DFT results

| formula | space group | functional | remark | result |
|---|---|---|---|---|
| RuRh2In3 | P4/mmm | optPBE-vdW | - | unit-cell volume (Z = 1) 102.4 Å³ |
| Ir2NiLi | Imm2 | DFT (r2SCAN) | - | unit cell volume 101.3 Å³; number of atoms in the cell 8 |
| AgCo | P-3m1 | DFT-PBEsol | - | volume of the conventional unit cell 54.83 Å³; number of formula units Z 2 |
| Al2CaGe2 | P-3m1 | DFT (r2SCAN) | - | volume of the conventional unit cell (5 atoms) 107.4 Å³ |
| calcite calcium carbonate | R-3c | DFT (r2SCAN) | - | cell volume V (hexagonal axes, Z = 6) 368.7 Å³ |
| Bi4Sr8OF2 | I4/mmm | r2SCAN+rVV10 | - | conventional cell volume 887.7 Å³; number of formula units Z 2 |
| AlBi3Se6 | R3m | HSE06+D3(BJ) | - | unit cell volume (hexagonal axes) 761.8 Å³; number of formula units Z 3 |
| Cu7NiCr8O32 | P-1 | r2SCAN+U | - | cell volume V (Z = 1) 561.6 Å³ |
| Al2Mo | Cmmm | DFT-PBEsol | - | unit cell volume (Z = 4) 178.9 Å³; volume per atom 14.91 Å³ |
| Fe4RuV | F-43m | DFT-PBEsol | doubtful | unit-cell volume 271.8 Å³; number of formula units Z 4 |
| Li2BaGeS3Se | Cm | DFT (r2SCAN) | - | unit cell volume (16 atoms) 373.6 Å³ |
| Na2CdH4 | Fd-3m | DFT (r2SCAN) | - | unit cell volume 747.6 Å³; number of atoms in the cell 56; volume per atom 13.35 Å³ |
| Al3NPAs | P3m1 | PET-OMAD-S (machine-learned potential) | - | conventional cell volume 210.2 Å³; number of formula units Z 2 |
| Ba3SeO6 | R-3 | MACE-MPA-0+D3(BJ) (machine-learned potential) | - | volume of the conventional unit cell (hexagonal axes, Z = 3) 484.3 Å³; volume per atom 16.14 Å³ |
| Co6HfLaB4 | Pmmm | DFT (r2SCAN) | - | unit cell volume (Z = 1) 129.0 Å³ |
| CaV2O4 | Pnma | DFT-PBEsol | - | cell volume (28 atoms) 286.6 Å³; volume per atom 10.24 Å³ |
| titanium(IV) sulfide | P6_3/mmc | r2SCAN+rVV10 | - | unit cell volume (6 atoms) 114.5 Å³ |
| VZr2N3 | Immm | DFT-PBEsol | - | conventional cell volume 130.4 Å³; number of atoms in the cell 12 |
| Sn3SeTe2 | P-3m1 | PET-OMAD-S (machine-learned potential) | - | unit cell volume (Z = 1) 176.0 Å³ |
| Cd4HgSeTe4 | R3m | DFT-PBEsol | - | unit cell volume (hexagonal axes) 989.3 Å³; number of formula units Z 3; volume per atom 32.98 Å³ |
| CaCd3 | Pm-3m | DFT-PBEsol | - | unit cell volume (4 atoms) 94.64 Å³ |
| SnTiSr2O6 | P4/mmm | CHGNet 0.3.0+D3(BJ) (machine-learned potential) | - | cell volume V 128.6 Å³; number of formula units Z 1 |
| MoSSe | P3m1 | optB88-vdW | - | unit-cell volume 59.14 Å³; number of formula units Z 1 |
| WTiN3 | P4/nmm | DFT (r2SCAN) | - | unit-cell volume 147.1 Å³; number of formula units Z 2 |